Simulation summary

Formula; Symmetry; Case; Theory; Remark; Result
Sn5AsTe4; I4/mmm; -; r2SCAN+rVV10; -; "reflectance (450 nm) 71 %; reflectance (550 nm) 76 %; reflectance (633 nm) 78 %; reflectance (650 nm) 77 %"
CuMnSb2Se5; Cmc21; -; r2SCAN+rVV10; -; "plasma frequency 1.32 eV; rms Fermi velocity 2.13 ×10⁵ m/s; resistivity times mean free path 69.3 ×10⁻¹⁶ Ω m²; lowest plasma frequency 0.65 eV; highest plasma frequency 1.66 eV; resistivity times mean free path along best axis 44.4 ×10⁻¹⁶ Ω m²"
CaLa2PtO6; P21/c; -; HSE; -; "computed least direct gap 4.07 eV; computed band gap with spin-orbit coupling 3.98 eV; computed least direct gap with spin-orbit coupling 3.98 eV"
C34H26O4; P-1; -; HSE; -; "computed least direct gap 1.88 eV; computed band gap with spin-orbit coupling 1.85 eV"
Sr2SnO3F2; P4/nmm; -; SevenNet-l3i5 (machine-learned potential); without LO-TO splitting; highest zone-center phonon frequency 653 cm⁻¹
Ba3ScAl2O8; C2/m; -; r²SCAN; -; "field gradient Vzz (Sc) 2.57 ×10²¹ V/m²; field gradient's asymmetry (Sc) 0.75; quadrupole coupling size (Sc) 13.7 MHz; highest NQR line (Sc) 2.76 MHz; field gradient Vzz (Al) -0.58 ×10²¹ V/m²; field gradient's asymmetry (Al) 0.19"
MgRh2Cu; C2/m; -; r²SCAN; -; "mean Bader basin volume (Mg) 5.2 Å³; mean Bader basin volume (Rh) 18.3 Å³; mean Bader basin volume (Cu) 13.6 Å³"
ScO2; C2/m; -; r²SCAN; -; "elastic constant (C44) 112 GPa; elastic constant (C55) 135 GPa; elastic constant (C66) 86.8 GPa; elastic constant (C15) -47.8 GPa; elastic constant (C25) 19.0 GPa; elastic constant (C35) 2.3 GPa"
davidlloydite (Zn3(AsO4)2·4H2O); -; -; r2SCAN + SOC; -; "valence spin splitting 0.00 meV; valence spin splitting coefficient α 0.00 eV Å; conduction spin splitting 0.00 meV; conduction spin splitting coefficient α 0.00 eV Å"
Sr2BiRhO6; C2/m; -; r²SCAN; -; "bulk over shear modulus 3.61; longitudinal sound speed 5.15 km/s; transverse sound speed 2.32 km/s; mean sound speed 2.61 km/s; Debye temperature 327 K; minimum lattice thermal conductivity 0.96 W/(m K)"
Hf2Nb2CN2; Imm2; Ta_Nb center (5-fold site), 10% Ta; r²SCAN; -; "lattice constant a 4.476 Å; lattice constant b 4.481 Å; lattice constant c 8.963 Å; mean distance from the doped site to its 5 nearest neighbours 2.202 Å; change in volume per atom -0.080 %"
Ti5V2FeC8; I4/mmm; double counting: fixed, bands: pbesol, kelvin: 600; PBEsol+DMFT at 600 K with a fixed double counting; -; magnetic ions' share of the states at the poorer edge of the gap by DMFT, taken as 0 if there is no gap or a wide band sets it 0.00 %